{"compound": "platinum(001) in contact with gallium oxide (100) (β-gallia structure)", "method": "r²SCAN+rVV10", "remark": "this method failed a lab check: a work of adhesion's change between two substrates", "reversible work per unit area to separate the interface into two free surfaces [J/m2]": 0.96, "adhesion work (no more than twice the surface energy of the metal) [J/m2]": 0.96, "θc [degrees]": 128}
{"compound": "two-layer HfNCl", "method": "r²SCAN+rVV10", "energy per unit area required to separate the layers [J/m2]": 0.248, "interlayer shear force constant per unit area [GPa/nm]": 11.3, "interlayer gap d_gap (nucleus to nucleus) [Å]": 3.02}
{"compound": "dimolybdenum carbide (010) covered by Pd5B2(100)", "method": "r²SCAN+rVV10", "work per unit area to separate the interface into two free surfaces [J/m2]": 4.27, "shortest interatomic distance across the interface [Å]": 1.57, "V_CPD [eV]": 0.33}
{"compound": "titanium disulfide (0001) covered by hexagonal boron nitride (0001)", "method": "r²SCAN+rVV10", "work per unit area to separate the interface into two free surfaces [J/m2]": 0.34, "shortest interatomic distance across the interface [Å]": 3.29, "interfacial dipole energy [eV]": -0.31}
{"compound": "trigonal lanthanum oxide (01-11) covered by magnesium silicon nitride (010)", "method": "r²SCAN+rVV10", "work per unit area to separate the interface into two free surfaces [J/m2]": 1.80, "shortest interatomic distance across the interface [Å]": 1.69, "interfacial dipole energy [eV]": 1.41}
{"compound": "silver aluminum selenide (103) covered by gallium(II) sulfide (0001)", "method": "r²SCAN+rVV10", "work per unit area to separate the interface into two free surfaces [J/m2]": 0.19, "shortest interatomic distance across the interface [Å]": 2.78, "interfacial dipole energy [eV]": -0.30}
{"compound": "Im-3m W(100) on Cmcm TaB(010)", "method": "r²SCAN+rVV10", "work per unit area to separate the interface into two free surfaces [J/m2]": 9.23, "shortest interatomic distance across the interface [Å]": 2.46, "V_CPD [eV]": -0.193}
{"compound": "two-layer ScOBr", "method": "r²SCAN+rVV10", "energy per unit area required to separate the layers [J/m2]": 0.216, "interlayer shear force constant per unit area [GPa/nm]": 14.8, "interlayer gap d_gap (nucleus to nucleus) [Å]": 2.87}
{"compound": "TbZn(110) covered by palladium silicide (10-10)", "method": "r²SCAN+rVV10", "work per unit area to separate the interface into two free surfaces [J/m2]": 3.07, "shortest interatomic distance across the interface [Å]": 2.51, "V_CPD [eV]": 1.05}
{"compound": "barium zincate (10-10) covered by barium fluoride (110)", "method": "r²SCAN+rVV10", "work per unit area to separate the interface into two free surfaces [J/m2]": 1.03, "shortest interatomic distance across the interface [Å]": 1.94, "interfacial dipole energy [eV]": -0.289}
{"compound": "P6/mmm TaB2(10-11) on C2/m Ga2O3(100)", "method": "r²SCAN+rVV10", "remark": "this method failed a lab check: work of separation", "work per unit area to separate the interface into two free surfaces [J/m2]": 0.857}
{"compound": "thallium(I) oxide (0001) covered by LaMg3(111)", "method": "r²SCAN+rVV10", "remark": "this method failed a lab check: work of separation", "work per unit area to separate the interface into two free surfaces [J/m2]": 0.98}